First-principles data

DFT-LDA predicts that Cd3Mg4O7 [Imm2] has a cell volume (Z = 2) of 373.7 Å³ and a volume per atom of 13.35 Å³.
DFT (PBEsol) predicts that scandium copper silicide (ScCu2Si2) [Fmmm] has a cell volume (Z = 4) of 285.1 Å³.
TM predicts that ruthenium iridium silicide (RuIr2Si2) [P-3m1] has a cell volume of 69.41 Å³, a number of formula units Z of 1 and a volume per atom of 13.88 Å³.
MACE-MPA-0 (machine-learned potential) gives lead hafnium oxide (Pb4Hf3O10) [I4/mmm] a cell volume (Z = 2) of 509.4 Å³ and a volume per atom of 14.98 Å³.
optB86b-vdW gives Li2IrZn intermetallic [F-43m] a cell volume (16 atoms) of 213.2 Å³.
r2SCAN meta-GGA predicts that TaWMo2 [Immm] has a cell volume (8 atoms) of 129.7 Å³.
r2SCAN+rVV10 predicts that SiC [Pbam] has a cell volume of 332.8 Å³, a number of atoms in the cell of 32 and a volume per atom of 10.40 Å³.
r2SCAN meta-GGA predicts that AgAl2CuSe8Zn4 [Cm] has a cell volume (32 atoms) of 738.0 Å³.
revTPSS predicts that potassium tantalum niobium oxide (K2TaNbO6) [P4mm] has a cell volume of 130.2 Å³, a number of formula units Z of 1 and a volume per atom of 13.02 Å³.
r2SCAN meta-GGA gives Mg4PdCu2 intermetallic [R-3m] a cell volume (hexagonal axes) of 361.6 Å³ and a number of formula units Z of 3.
DFT (PBE) predicts that aluminum yttrium oxide (AlYO3) [P3m1] has a cell volume (5 atoms) of 63.27 Å³ and a volume per atom of 12.65 Å³.
r2SCAN+rVV10 gives InGaBi intermetallic [P21/m] a cell volume (6 atoms) of 153.7 Å³.
r2SCAN meta-GGA gives Mg3NiGa3 intermetallic [C2/m] a cell volume of 497.3 Å³ and a number of formula units Z of 4.
DFT-LDA gives BCNa [P63/mmc] a cell volume (Z = 2) of 54.80 Å³.
PET-OMat-S (machine-learned potential) predicts that Mo5Ru3 intermetallic [Cmmm] has a cell volume (16 atoms) of 242.6 Å³ and a volume per atom of 15.16 Å³.
r2SCAN+rVV10 predicts that I6Na2Se [R-3] has a cell volume (hexagonal axes, 27 atoms) of 976.9 Å³ and a volume per atom of 36.18 Å³.